DFT results

Calculations on ZrRhSi in P21/m with r²SCAN yield a ρλ product along the least favorable axis of 49.9 ×10⁻¹⁶ Ω m². With r²SCAN, we obtain for TiV3B4 in Pmm2 a ρλ product along the least favorable axis of 22.3 ×10⁻¹⁶ Ω m². With r²SCAN, we obtain for orthorhombic GaPd2Sr2 in #71 a ρλ product along the least favorable axis of 66.7 ×10⁻¹⁶ Ω m². Calculations on RuRhP in Pnma with r²SCAN yield a ρλ product along the least favorable axis of 30.5 ×10⁻¹⁶ Ω m². With r²SCAN, we obtain for tetragonal Sn4Cu9Sr in #140 a ρλ product along the least favorable axis of 40.9 ×10⁻¹⁶ Ω m². Calculations on 6R-TaS2 with r2SCAN+rVV10 yield a ρλ product along the least favorable axis of 708 ×10⁻¹⁶ Ω m² and a transport spin polarisation of 7 %. Calculations on Sc6RuSn2 in P-62m with r²SCAN yield a ρλ product along the least favorable axis of 78.7 ×10⁻¹⁶ Ω m² and a transport spin polarisation of -7 %. With r²SCAN, we obtain for Hf3TaRu2 in P4/mmm a ρλ product along the least favorable axis of 20.4 ×10⁻¹⁶ Ω m². Calculations on rhombohedral GaRuCo2Sc4 in #166 with r²SCAN yield a ρλ product along the least favorable axis of 48.1 ×10⁻¹⁶ Ω m². With r²SCAN, we obtain for Li2CrHfS4 in P2/m a ρλ product along the least favorable axis of 109 ×10⁻¹⁶ Ω m². Calculations on tetragonal Ga2IrRuY in #119 with r²SCAN yield a ρλ product along the least favorable axis of 62.7 ×10⁻¹⁶ Ω m². Calculations on rhombohedral Ni2CoLa in #160 with r²SCAN yield a ρλ product along the least favorable axis of 41.3 ×10⁻¹⁶ Ω m² and a transport spin polarisation of 85 %. Calculations on orthorhombic FeCrB2 in #26 with r²SCAN yield a ρλ product along the least favorable axis of 20.8 ×10⁻¹⁶ Ω m² and a transport spin polarisation of -32 %. Calculations on triclinic AgPdY3 in #2 with r²SCAN yield a ρλ product along the least favorable axis of 29.2 ×10⁻¹⁶ Ω m². Calculations on tetragonal MoTi4C4 in #87 with r²SCAN yield a ρλ product along the least favorable axis of 16.9 ×10⁻¹⁶ Ω m². Calculations on rhombohedral Ti3AgSe6 in #148 with r²SCAN yield a ρλ product along the least favorable axis of 169 ×10⁻¹⁶ Ω m². With r²SCAN, we obtain for rhombohedral ZrLaAs2 in #166 a ρλ product along the least favorable axis of 18.7 ×10⁻¹⁶ Ω m². Calculations on orthorhombic AlIr2La2 in #64 with r²SCAN yield a ρλ product along the least favorable axis of 21.7 ×10⁻¹⁶ Ω m². Calculations on tetragonal Zn8Ni4Hf in #139 with r²SCAN yield a ρλ product along the least favorable axis of 15.4 ×10⁻¹⁶ Ω m². With r²SCAN, we obtain for tetragonal AlZnPt2Sr in #119 a ρλ product along the least favorable axis of 15.6 ×10⁻¹⁶ Ω m². With r²SCAN, we obtain for tetragonal Zn2RhBaGe in #123 a ρλ product along the least favorable axis of 22.5 ×10⁻¹⁶ Ω m². Calculations on hexagonal IrTiSc in #189 with r²SCAN yield a ρλ product along the least favorable axis of 24.4 ×10⁻¹⁶ Ω m². With r²SCAN, we obtain for rhombohedral NbTi2N in #166 a ρλ product along the least favorable axis of 13.4 ×10⁻¹⁶ Ω m². With r²SCAN, we obtain for Fe2ZrGa in Pmma a ρλ product along the least favorable axis of 57.7 ×10⁻¹⁶ Ω m². Calculations on orthorhombic Ga5InMg2 in #55 with r²SCAN yield a ρλ product along the least favorable axis of 9.66 ×10⁻¹⁶ Ω m². With r²SCAN, we obtain for rhombohedral BiTi2S in #160 a ρλ product along the least favorable axis of 14.8 ×10⁻¹⁶ Ω m². Calculations on orthorhombic GaRh2Y6 in #71 with r²SCAN yield a ρλ product along the least favorable axis of 50.8 ×10⁻¹⁶ Ω m². Calculations on orthorhombic SnInMo in #70 with r²SCAN yield a ρλ product along the least favorable axis of 35.9 ×10⁻¹⁶ Ω m². Calculations on tetragonal AlZn3Cu4 in #139 with r²SCAN yield a ρλ product along the least favorable axis of 10.7 ×10⁻¹⁶ Ω m². Calculations on Cr13Mn3 in Amm2 with r²SCAN yield a ρλ product along the least favorable axis of 23.3 ×10⁻¹⁶ Ω m² and a transport spin polarisation of 26 %. With r²SCAN, we obtain for hexagonal GaCo3Zr2 in #194 a ρλ product along the least favorable axis of 43.7 ×10⁻¹⁶ Ω m². Calculations on tetragonal Al2Ni in #140 with r²SCAN yield a ρλ product along the least favorable axis of 15.4 ×10⁻¹⁶ Ω m².